Task: estimate the r2SCAN+rVV10 result for RbTeSe in C2.
Answer: electron effective mass 0.51 m_e

Task: estimate the HSE06 result for a chemically disordered alloy of Zr(Se1−xOx)2 (x = 0.076) in P-3m1, no. 164.
Answer: gaps to the conduction edge at other points (M) 1.33 eV

Task: estimate the r2SCAN+rVV10 with independent particles and HSE06's gap, at long wavelengths result for In4MnS8Zn in Cm, no. 8.
Answer: long-wave birefringence by independent particles 0.097 and long-wave refractive index by independent particles 2.42

Q: What does r²SCAN give for Ag17Ca2 in R-3m, no. 166?
A: The states at the Fermi level is 0.27 per eV per atom.

Q: What does r²SCAN give for BaSrTa2O7 in Immm (at 300 K)?
A: The lattice thermal conductivity is 4.3 W/(m K), the isotopically pure lattice thermal conductivity is 4.3 W/(m K), the lattice thermal conductivity in 100 nm grains is 3.4 W/(m K), the lattice thermal diffusivity is 1.9 mm²/s, the isochoric heat capacity is 2.29 MJ/(m³ K) and the heat capacity weighted anharmonic linewidth percent of frequency is 2.6.

Q: What does r²SCAN give for Co5NbNiTa in P4/mmm, no. 123?
A: The lattice constant a is 3.630 Å, the lattice constant c is 7.115 Å, the density is 11.11 g/cm³ and the mean distance to the nearest neighbour is 2.541 Å.

Q: What does r²SCAN give for HfMgNi2 in Fm-3m, no. 225?
A: The unscreened plasma energy of free electrons is 5.84 eV, the lowest plasmon is 14.46 eV, the sunlight absorbed by an opaque piece is 39 %, the daylight through a 10 nm film is 39 % and the mean interband ε2 from 800 to 2500 nm is 21.

Task: estimate the r2SCAN + spin-orbit coupling result for Pb3Pa2Se8 in C2/m.
Answer: valence spin splitting 0.00 meV, valence spin splitting coefficient α 0.00 eV Å, conduction spin splitting 0.00 meV and conduction spin splitting coefficient α 0.00 eV Å

Q: What does r2SCAN+rVV10 give for BaNa2S2 in P-3m1, no. 164?
A: The distance to the next valence band is 0.00 eV.

Q: What does r²SCAN give for Ba2ZrF8 in Pnma?
A: The formation energy is -4.22 eV/atom.

Q: What does r²SCAN give for Ag5MgSr6 in Immm, no. 71?
A: The electrons per atom (filled shells, Ag 4d) is 9.9 and the band centre from the Fermi level (filled shells, Ag 4d) is -4.84 eV.

Q: What does r2SCAN+rVV10 give for DyHoNBr3 in C2/m?
A: The field gradient Vzz (N) is 1.93 ×10²¹ V/m², the field gradient's asymmetry (N) is 0.25, the quadrupole coupling size (N) is 0.954 MHz and the highest NQR line (N) is 0.776 MHz.

Q: What does r²SCAN give for F8TiZn2 in C2/m, no. 12?
A: The elastic constant (C11) is 148 GPa, the elastic constant (C12) is 36.4 GPa, the elastic constant (C13) is 63.0 GPa, the elastic constant (C22) is 193 GPa, the elastic constant (C23) is 40.6 GPa and the elastic constant (C33) is 122 GPa.

Q: What does HSE06 give for the C_N–Zr_Al complex in aluminum nitride?
A: The transition level above valence band (+3/+1) is 0.03 eV, the transition level below conduction band (+3/+1) is 5.56 eV, the transition level above valence band (+1/0) is 1.14 eV, the transition level below conduction band (+1/0) is 4.46 eV, the transition level above valence band (0/-1) is 5.50 eV and the transition level below conduction band (0/-1) is 0.10 eV.

Task: estimate the SevenNet-0 (machine-learned potential) result for elpasolite Cs2F6NaYb.
Answer: longitudinal speed of sound in a polycrystal 3.240 km/s, transverse speed of sound in a polycrystal 1.739 km/s and elastic Debye temperature 215.7 K

Task: estimate the r²SCAN result for AgTi5Zn4 in P4/mmm, no. 123.
Answer: field gradient Vzz (Ag) -6.10 ×10²¹ V/m² and field gradient's asymmetry (Ag) 0.00